DFT results

| Compound | Method | Result |
|---|---|---|
| trigonal Li₂ZrF₆ (101̄0) covered by cubic Ta (110) | r²SCAN+rVV10 | shortest distance across 2.30 Å; interface dipole 2.21 eV |
| P63/mmc C(0001) on R-3m CaCN2(01-12) | r²SCAN+rVV10 | shortest distance across 3.07 Å; interface dipole -0.299 eV |
| P4132 Ta3Al2C(110) on F-43m ZnSe(110) | r²SCAN+rVV10 | shortest distance across 2.50 Å; interface dipole -0.30 eV |
| orthorhombic NdRhO₃ (100) covered by tetragonal Ta₃B₂ (110) | r²SCAN+rVV10 | shortest distance across 2.03 Å; interface dipole 0.119 eV |
| cubic ZnGa₂O₄ (100) covered by cubic LaS (100) | r²SCAN+rVV10 | shortest distance across 2.24 Å; interface dipole -2.99 eV |
| cubic InP (110) covered by cubic NdSb (100) | r²SCAN+rVV10 | shortest distance across 2.63 Å; interface dipole -0.551 eV |
| orthorhombic SrSnO₃ (001) covered by orthorhombic Cr₃C₂ (001), lattice match 2 | r²SCAN+rVV10 | shortest distance across 1.77 Å; interface dipole 0.401 eV |
| cubic HfO₂ (110) covered by cubic Sc₄C₃ (110) | r²SCAN+rVV10 | shortest distance across 1.98 Å |
| P63/mcm Zr5Al3C(0001) on Fddd TiSi2(001) | r²SCAN+rVV10 | shortest distance across 1.84 Å |
| trigonal AlPO₄ (0001) covered by hexagonal Zn (0001) | r²SCAN+rVV10 | shortest distance across 1.93 Å; interface dipole -0.26 eV |
| tetragonal Hf₃Te₂ (001) covered by tetragonal NbP (001) | r²SCAN+rVV10 | shortest distance across 2.65 Å |
| tetragonal HfO₂ (101) covered by cubic Co₂FeAl (111) | r²SCAN+rVV10 | shortest distance across 1.78 Å; interface dipole 0.101 eV |
| cubic LiZnN (110) covered by cubic V₃Ge (110) | r²SCAN+rVV10 | shortest distance across 1.86 Å; interface dipole 0.47 eV |
| cubic ScN (100) covered by cubic PtIn₂ (111) | r²SCAN+rVV10 | shortest distance across 2.37 Å; interface dipole 0.90 eV |
| orthorhombic YCrO₃ (001) covered by orthorhombic SrRuO₃ (100) | r²SCAN+rVV10 | shortest distance across 1.96 Å |
| rhombohedral Ge₄As₂Te₇ (0001) covered by tetragonal InBi (001) | r²SCAN+rVV10 | shortest distance across 3.44 Å; interface dipole -0.01 eV |
| monoclinic InNbO₄ (010) covered by cubic YNi₂ (100) | r²SCAN+rVV10 | shortest distance across 2.13 Å; interface dipole -1.40 eV |
| cubic Y₂O₃ (110) covered by cubic YMg (110) | r²SCAN+rVV10 | shortest distance across 2.16 Å; interface dipole 2.61 eV |
| monoclinic Y₂SiO₅ (101̄) covered by cubic ErSb (100) | r²SCAN+rVV10 | shortest distance across 2.23 Å; interface dipole 0.57 eV |
| rhombohedral LaAlO₃ (112̄0) covered by monoclinic TaAs₂ (100) | r²SCAN+rVV10 | shortest distance across 1.98 Å; interface dipole 0.966 eV |
| cubic CdS (110) covered by trigonal NiTe₂ (0001) | r²SCAN+rVV10 | shortest distance across 2.97 Å; interface dipole -0.50 eV |
| Pm-3m NdB6(111) on F-43m ZnSe(110) | r²SCAN+rVV10 | shortest distance across 2.15 Å; interface dipole -0.45 eV |
| P63/mcm Zr5Al3C(10-10) on R-3m AgScO2(0001) | r²SCAN+rVV10 | shortest distance across 1.80 Å; interface dipole 2.61 eV |
| rhombohedral InSe (0001) covered by orthorhombic Ru₄Si₃ (001) | r²SCAN+rVV10 | shortest distance across 2.60 Å; interface dipole 0.104 eV |
| P63/mmc Zr(10-10) on I-42m Zr3GeO8(001) | r²SCAN+rVV10 | shortest distance across 2.08 Å; interface dipole -0.433 eV |
| orthorhombic YAlO₃ (100) covered by cubic Na (110) | r²SCAN+rVV10 | shortest distance across 2.34 Å; interface dipole 0.07 eV |
| Fm-3m Ni(100) on P-4m2 Si3Ge(110) [diamond structure (100)] | r²SCAN+rVV10 | shortest distance across 2.25 Å; interface dipole 0.16 eV |
| cubic La₂Hf₂O₇ (110) covered by cubic Co₂FeAl (110) | r²SCAN+rVV10 | shortest distance across 1.91 Å; interface dipole 1.53 eV |
| P63/mmc Er(0001) on I4/mmm Ca4P2O(001) | r²SCAN+rVV10 | shortest distance across 2.95 Å; interface dipole 1.50 eV |
| cubic ZnS (100) covered by hexagonal Lu (101̄0) | r²SCAN+rVV10 | shortest distance across 2.62 Å; interface dipole -2.42 eV |
| rhombohedral Bi₂Te₂S (0001) covered by cubic Cu (111) | r²SCAN+rVV10 | shortest distance across 2.73 Å; interface dipole 0.821 eV |
| P4/mbm Mo3B2(201) on Ia-3d Y3Al5O12(110) | r²SCAN+rVV10 | shortest distance across 1.85 Å |